DFT results

wurtzite MgO (P63mc) was studied in rSCAN, where its cell volume V (4 atoms) equals 46.69 Å³ and its volume per atom equals 11.67 Å³.
Pt2TiZrSi2 (P-4m2) was studied in MS1, where its unit cell volume equals 106.8 Å³ and its number of atoms in the cell equals 6.
Within DFT-r2SCAN, PdAg (Fd-3m) is found to have a unit cell volume (Z = 16) of 510.6 Å³.
Fr3FeF6 (Fm-3m) was studied in DFT-PBEsol, where its conventional cell volume (Z = 4) equals 875.9 Å³.
TiIBr2 (Cmcm) was studied in r2SCAN+D4, where its unit cell volume equals 496.6 Å³, its number of formula units Z equals 4 and its volume per atom equals 31.04 Å³.
Cs4SeSO6 (P3m1) was studied in DFT-PBEsol, where its unit-cell volume (Z = 1) equals 285.5 Å³.
Within DFT-r2SCAN, NiNbLa6 (Pmma) is found to have a unit cell volume of 519.5 Å³, a number of formula units Z of 2 and a volume per atom of 32.47 Å³.
Within PET-MAD-S 1.6 (machine-learned potential), MgSiN2 (P3m1) is found to have a cell volume V of 43.20 Å³ and a number of formula units Z of 1.
Al2ScSr3O8 (C2/c) was studied in DFT-r2SCAN, where its volume of the conventional unit cell equals 771.1 Å³ and its number of atoms in the cell equals 56.
Within r2SCAN+rVV10, YSr2KBr8 (P2/m) is found to have a volume of the conventional unit cell of 435.4 Å³ and a number of atoms in the cell of 12.
Within DFT-r2SCAN, Zr6Sc2SO (Fm-3m) is found to have a unit cell volume (40 atoms) of 840.8 Å³.
Fe3Au (Pm-3m) was studied in WC, where its unit cell volume equals 51.95 Å³, its number of atoms in the cell equals 4 and its volume per atom equals 12.99 Å³.
HgTe (F-43m) was studied in DFT (LDA), where its unit-cell volume equals 268.6 Å³ and its number of formula units Z equals 4.
Within DFT (LDA), NaK5Te3 (P-62m) is found to have a cell volume of 359.2 Å³ and a number of atoms in the cell of 9.
NbTiO4 (I-4m2) was studied in DFT-PBEsol, where its volume of the conventional unit cell equals 145.6 Å³ and its number of formula units Z equals 2.
Within PBE+D3(BJ), W3ReS8 (P-6m2) is found to have a cell volume V (12 atoms) of 207.5 Å³.